First-principles data

HfMoIr6 [P4/mmm, tetragonal]; r²SCAN; bulk modulus B: 329 GPa
Ba4AlNbO8 [Cmmm, orthorhombic]; r²SCAN; calculated direct gap E_g^dir: 3.13 eV
Y2Fe3Al [P63/mmc, hexagonal]; r²SCAN; E_f: -0.12 eV/atom
Rb3CrF6 [Fm-3m]; PBEsol+DMFT; max. long-lived d moment (PM state): 2.921 Bohr magnetons; maximum instantaneous local moment of a d shell: 3.006 Bohr magnetons
Y2FeC [Immm]; r²SCAN+rVV10; 44 component of the elastic stiffness tensor in Voigt notation: 36.0 GPa; 55 component of the elastic stiffness tensor in Voigt notation: 31.7 GPa; 66 component of the elastic stiffness tensor in Voigt notation: 25.9 GPa
Rh5GaB2 [Immm, orthorhombic]; r²SCAN; average volume per atom: 12.2 Å³/atom
Ca6GaN5 [P63/mcm, hexagonal], nitrogen interstitial (N_i); r²SCAN with HSE06 band edges (remark: further charges may be stable); no. of unpaired electrons for defect charge +3: 0.00; no. of unpaired electrons for defect charge +2: 1; no. of unpaired electrons for defect charge +1: 2; no. of unpaired electrons for defect charge 0: 1
non-crystalline Hf16La13.5Ta5.2O65.3; r²SCAN+rVV10 (remark: a learned potential made the glass); harmonic phonon specific heat at 100 K: 0.135 J g⁻¹ K⁻¹; harmonic phonon specific heat at 150 K: 0.194 J g⁻¹ K⁻¹; harmonic phonon specific heat at 200 K: 0.237 J g⁻¹ K⁻¹; harmonic phonon specific heat at 250 K: 0.269 J g⁻¹ K⁻¹; harmonic phonon specific heat at 300 K: 0.292 J g⁻¹ K⁻¹; harmonic phonon specific heat at 400 K: 0.321 J g⁻¹ K⁻¹